Simulation summary

r2SCAN meta-GGA run on In6IrO12 in No. 148 finished: ρ = 7.66 g/cm^3, energy relative to competing phases = 22 meV atom⁻¹, cohesive energy per atom = 4.52 eV atom⁻¹
r2SCAN meta-GGA run on LaNbO3 in Pnma finished: ρ = 6.89 g/cm^3, energy relative to competing phases = 171 meV atom⁻¹, cohesive energy per atom = 6.84 eV atom⁻¹